First-principles data

a film of cubic SiGe(110) on rhombohedral CaCN2(11-20) was studied in r2SCAN+rVV10 with HSE06 band edges, where its VBO (film − the substrate) equals 2.40 eV and its CBO (film − the substrate) equals -1.44 eV. SnPb3AuKRbCs [Pc, no. 7] was studied in r2SCAN+rVV10, where its incompressibility equals 17 GPa.